First-principles data

MACE-MPA-0 (machine-learned potential) run on MoRh (P4/mmm) finished: unit-cell volume = 29.66 Å³, number of atoms in the cell = 2, volume per atom = 14.83 Å³
MACE-MPA-0 (machine-learned potential) run on CaScSe2 (P4/mmm) finished: unit-cell volume = 92.91 Å³, number of formula units Z = 1
MACE-MPA-0 (machine-learned potential) run on tetragonal AlHf2TaO8 (I-4, #82) finished: unit-cell volume = 257.6 Å³, number of formula units Z = 2
MACE-MPA-0 (machine-learned potential) run on cubic ZrSiO4 (F-43m, #216) finished: unit-cell volume (24 atoms) = 579.2 Å³, volume per atom = 24.13 Å³